First-principles data

According to HSEsol, Ca₆AgAuAl₄ (I4/mmm, #139) has a volume of the unit cell of 592.6 Å³ and a number of formula units Z of 2.

According to r²SCAN+D3(BJ), WNbS₄ (P-6m2, #187) has a volume of the unit cell of 111.7 Å³ and a number of formula units Z of 1.

At the r²SCAN level, CuPSe₃ (R-3, #148) shows a volume of the unit cell (hexagonal axes) of 687.6 Å³ and a number of formula units Z of 6.

At the GGA-PBE level, L12 FePt₃ (Pm-3m, #221) (remark: not the ground state) shows a volume of the unit cell (4 atoms) of 59.67 Å³ and a volume per atom of 14.92 Å³.

At the r²SCAN level, Ca₂AuN (Cmcm, #63) shows a volume of the unit cell of 313.8 Å³, a number of formula units Z of 4 and a volume per atom of 19.61 Å³.

According to GGA-PBEsol, La2O3 (R-3) has a volume of the unit cell (hexagonal axes, 30 atoms) of 553.2 Å³.

According to MACE-MPA-0 (machine-learned potential), Ba4TeSe3 (Pm-3m) has a volume of the unit cell of 311.6 Å³ and a number of formula units Z of 1.

At the GGA-PBE level, Sr₄SbNbS₈ (C2/m, #12) shows a volume of the unit cell of 744.0 Å³, a number of formula units Z of 2 and a volume per atom of 26.57 Å³.